DFT results

- CaIn2O4 [#62], at 300 kelvin: r2SCAN meta-GGA median speed (heat carriers along the best direction) 2.3 km/s, median lifetime (heat carriers along the best direction) 2.6 ps
- V3WSe8 [Cm], at 600 K: r2SCAN+rVV10 median speed (heat carriers along the best direction) 2.2 km/s, median lifetime (heat carriers along the best direction) 13 ps
- W2N [#194], at 300 kelvin: r2SCAN meta-GGA median speed (heat carriers along the best direction) 1.7 km/s, median lifetime (heat carriers along the best direction) 49 ps
- Ni2PdO4 [#65], at 600 kelvin: r2SCAN+U median speed (heat carriers along the worst direction) 2.8 km/s, median lifetime (heat carriers along the worst direction) 7.4 ps